First-principles data

Task: estimate the r2SCAN result for Mn₂₄Fe₅ (Fmm2) (remark: the magnetic order is undecided).
Answer: magnetic moment 0.0 μB per atom

Task: estimate the r2SCAN result for AuTeO4 (P21/c).
Answer: magnetic moment 0.0 μB per atom

Task: estimate the r2SCAN result for Y₂BeAlBO₇ (P2₁).
Answer: magnetic moment 0.0 μB per atom

Q: What does r2SCAN give for Cu₂Ag₆Zn₃Si₂ (P4/mmm)?
A: The magnetic moment is 0.0 μB per atom.

Task: estimate the r2SCAN result for L12 Ni3Co (Pm-3m) (+0.8% biaxial strain in the (001) plane) (remark: doubtful: the cells may be in different spin or electronic states, so their differences needn't come from the stated change).
Answer: magnetic moment 1.0 μB per atom
Measurements on unstrained Ni3Co (Fm-3m) find a saturation moment per atom of 0.9 μB (extrapolated to 0 K and infinite field, magnetic induction).

Task: estimate the r2SCAN+U result for alpha-Co₂P₂O₇ (P2₁/c).
Answer: magnetic moment 0.0 μB per atom

Task: estimate the r2SCAN+rVV10 result for WTeO₆ (R3̄).
Answer: magnetic moment 0.0 μB per atom

Task: estimate the r2SCAN result for Sc₂RuAl₃ (P6₃/mmc).
Answer: magnetic moment 0.1 μB per atom

Q: What does r2SCAN give for Ge₂MoN₄ (Imma)?
A: The magnetic moment is 0.0 μB per atom.

Q: What does mBEEF give for Nd₂Ni₂GeSi (P6̄m2)?
A: The magnetic moment is 1.3 μB per atom.

Task: estimate the r2SCAN result for RhPt3Cu (P21/m).
Answer: magnetic moment 0.3 μB per atom

Task: estimate the r2SCAN result for Fe11Si5 (Pm-3m).
Answer: magnetic moment 1.0 μB per atom

Task: estimate the r2SCAN result for Sr₂Fe₂As₃P (Pm).
Answer: magnetic moment 0.0 μB per atom

Task: estimate the r2SCAN+U result for LiVO(AsO4) (Pnma).
Answer: magnetic moment 0.0 μB per atom

Q: What does r2SCAN+U give for AgVF₅ (C2/c)?
A: The magnetic moment is 0.0 μB per atom.

Task: estimate the r2SCAN+rVV10 result for NaOsCl₅ (C2/c).
Answer: magnetic moment 0.0 μB per atom

Task: estimate the r2SCAN result for K₂HgSn (Cmcm).
Answer: magnetic moment 0.0 μB per atom

Q: What does r2SCAN+U give for KUPuCl₆ (P3̄1c)?
A: The magnetic moment is 1.0 μB per atom.

Q: What does WC give for MoHfFeAl (P4mm)?
A: The magnetic moment is 0.2 μB per atom.

Q: What does r2SCAN+U give for BiNi2FeO6 (R3)?
A: The magnetic moment is 0.5 μB per atom.

Task: estimate the r2SCAN+rVV10 result for Y₇OsBr₁₂ (R3̄).
Answer: magnetic moment 0.1 μB per atom

Task: estimate the r2SCAN+rVV10 result for Ca₆Mg₂Cd (P6̄2m).
Answer: magnetic moment 0.0 μB per atom

Q: What does r2SCAN+U give for Sr3MnHf2O9 (P-3m1)?
A: The magnetic moment is 0.0 μB per atom.

Task: estimate the r2SCAN result for VMn₂As (Fm3̄m).
Answer: magnetic moment 1.1 μB per atom

Q: What does PBEsol+SOC give for HoSH (P6̄m2) (using the HoSeH cell parameters)?
A: The magnetic moment is 1.3 μB per atom.

Task: estimate the r2SCAN result for Gd₃TaO₇ (P1̄).
Answer: magnetic moment 0.0 μB per atom

Task: estimate the r2SCAN+U result for Rb₂CeNb₂O₇ (Cmcm).
Answer: magnetic moment 0.0 μB per atom

Q: What does SOGGA give for FePtSe (P3̄m1) (using the FeNiSe cell parameters)?
A: The magnetic moment is 0.9 μB per atom.

Q: What does TM give for MnGa₂PO₈ (Cmmm)?
A: The magnetic moment is 0.2 μB per atom.

Task: estimate the r2SCAN+rVV10 result for Lu₂NiO₄ (Fmmm).
Answer: magnetic moment 0.0 μB per atom

Q: What does HSE06 give for Nb₅Fe (P4/mmm) (biaxial ε_∥ = +0.8%, (001) plane)?
A: The magnetic moment is 0.1 μB per atom.

Task: estimate the r2SCAN result for SrIrFeB2 (I-4m2).
Answer: magnetic moment 0.2 μB per atom